{"compound": "monoclinic C6 Hf5 Ta1", "space_group": "C2/m, No. 12", "system": "Sn as a dilute alloying solute", "method": "r2SCAN meta-GGA", "remark": "it replaces Ta; with a chemical potential of -1.74 eV for the replaced atom", "ΔH_sol (elemental solute reference) [eV]": 3.95}
{"compound": "tetragonal Al2 Ca1 Zn2", "space_group": "I4/mmm, No. 139", "method": "GGA-PBEsol", "volume per atom [Å³ per atom]": 19}
{"compound": "orthorhombic Ca1 Fe2 Ge3", "space_group": "Cmcm, No. 63", "method": "r2SCAN meta-GGA", "resistivity–mean free path product along the worst axis [×10⁻¹⁶ Ω m²]": 112}
{"compound": "RhPt12In3", "space_group": "P4/mmm", "method": "r2SCAN meta-GGA", "Rh-site μ_spin magnitude (incl. SOC) [μB]": 0.83, "net spin moment with SOC [μB per formula unit]": 1.80}